Computed values

According to r²SCAN, EuTiO3Cl (space group C2/m, No. 12) has a magnetisation of 0.76 T. According to r2SCAN+rVV10, the single-layer α-In2Se3 (octahedral In down)/Cr(110) interface (remark: the sheet didn't stay whole) has a unrelaxed work of separation of 5.863 J/m², a spacing of 1.848 Å, a work function of the contact of 5.013 eV and a change of vacuum level on adding the sheet of -0.367 eV. At the r²SCAN level, BaCaO2 (space group Pnma) shows a shear modulus of 39 GPa and a Young's modulus of 101 GPa. According to r2SCAN+rVV10, amorphous Al2TiO5 (remark: a learned potential made the glass) has a Cahill-Pohl minimum thermal conductivity at 300 K of 1.3 W/(m K), a Cahill-Pohl minimum thermal conductivity at high temperature of 1.7 W/(m K), a longitudinal speed of sound of 7.43 km/s and a transverse speed of sound of 3.91 km/s. According to r²SCAN, BaNbSbO6 (space group P-31c, No. 163) has a field gradient Vzz (O) of 5.87 ×10²¹ V/m², a field gradient's asymmetry (O) of 0.30, a quadrupole coupling size (O) of 3.63 MHz and a highest NQR line (O) of 1.07 MHz. According to MACE-MPA-0 (machine-learned potential), the Ti5IrGa2(100) surface (space group I4/mmm, No. 139) (6.8 Å film) has a surface energy of 1.7 J/m2. At the HSE level, a neutral Au vacancy in Au2Cu2Sn (space group P4/mbm) (30-atom cell) shows a density of states within about 0.4 eV of the Fermi level of 0.232 states/eV per atom. At the r²SCAN level, CeBe13 (space group Fm-3c, No. 226) shows a magnetisation of 0.070 T and a spin polarisation at Fermi level of 48 %. At the r²SCAN level, MoRh6In (space group P4/mmm, No. 123) shows a reflectance (450 nm) of 70 %, a reflectance (550 nm) of 74 %, a reflectance (633 nm) of 69 % and a reflectance (650 nm) of 68 %. At the r2SCAN with hybrid band edges level, the Al0.8Mg0.2O1.4/4H-SiC heterojunction (remark: a learned potential made the glass; this method failed a lab check: barrier for electrons) shows an electron barrier of 0.954 eV. According to r2SCAN with HSE06 band edges, a substitutional lithium impurity at the cadmium site in Cu2CdGeSe2S2 (space group Fmm2, No. 42) has a transition level above valence band (0/-1) of 0.05 eV and a transition level below conduction band (0/-1) of 1.17 eV. According to PET-OMat-S (machine-learned potential), BaAg2VS4 (space group I222, No. 23) has a lowest optical phonon at the zone centre (negative if imaginary) of 34.22 cm⁻¹. According to r²SCAN, Ti4GaN2 (space group Cmcm, No. 63) has a calculated band gap of 0.0 eV. At the r²SCAN level, YPd3Al2 (space group P63/mmc, No. 194) shows a shear modulus of 56.9 GPa, a Young's modulus of 148 GPa, a Poisson ratio of 0.30, a density of 7.45 g/cm³, a hydrostatic bulk modulus of 125 GPa and a universal anisotropy index of 0.06. According to r2SCAN+rVV10 with HSE06 band edges, a substitutional tin impurity at the indium site in In2Se3 (space group Imm2, No. 44) (in the growth that favours it most) (remark: further charges may be stable) has a formation energy with Fermi level in mid gap of 0.48 eV. At the r2SCAN-L level, SrCo3O4 (space group Cmmm, No. 65) shows a net magnetic moment of 0.6 μB/atom.